DFT results

Y2ZnPtO6 [C2/m] was studied in DFT (PBEsol), where its cell volume equals 234.7 Å³, its number of atoms in the cell equals 20 and its volume per atom equals 11.73 Å³.

LiB2N2 [C2/m, no. 12] was studied in r2SCAN meta-GGA, where its volume of the conventional unit cell equals 177.8 Å³ and its number of atoms in the cell equals 20.

Within r2SCAN+rVV10, gallium beta-alumina (Al11GaO17) is found to have a unit cell volume of 613.1 Å³, a number of formula units Z of 2 and a volume per atom of 10.57 Å³.

Within PET-OMATPES (a learned potential that was trained on r2SCAN), at its own relaxed structure and not DFT's, galena (PbS) [Fm-3m, no. 225] is found to have a unit cell volume of 213.4 Å³ and a number of formula units Z of 4.